First-principles data

Crystal, Symmetry, System, Method, Remark, Result
Sr₂IrPt₃Ga₄, C222, "In_Ga (site 3 of 3), 1 of 12 replaced", r²SCAN, -, substitution energy 0.8 eV
orthorhombic-I hafnium(IV) oxide, -, Ta_Hf, HSE, -, emission width at 300 K (hole capture at charge 0) 0.65 eV
BaCa₂MgSi₂O₈, P-3, "Hᵢ, at the defect's most favorable μ limit", r2SCAN with HSE06 band edges, -, formation energy with Fermi level at valence band top (charge +1) -2.26 eV; formation energy with Fermi level at valence band top (charge -1) 6.82 eV
CuAu-I ordered In₀.₅Ga₀.₅As, -, "nearest-neighbor C_As–Te_As pair, ordered alloy", r²SCAN, -, binding energy (positive if they attract) (C_As(-1) + Te_As(+1) → C_As–Te_As(0)) 0.37 eV
WIrCuAl3, P2/m, -, SevenNet-0 (machine-learned potential), doubtful: it relaxed to a cell whose proportions differ from the given one's by over 8%, lowest optical phonon at the zone centre (negative if imaginary) 74.02 cm⁻¹
Sr₃Mg₇Ge₄, C2/m, -, r²SCAN, -, resistivity times mean free path along worst axis 60.3 ×10⁻¹⁶ Ω m²
ordered LaIn₀.₅Al₂.₅, Amm2, -, r²SCAN, -, bulk modulus 63 GPa
ScNi₉Sn₂, P4/mmm, -, r²SCAN, -, volume 12 Å³/atom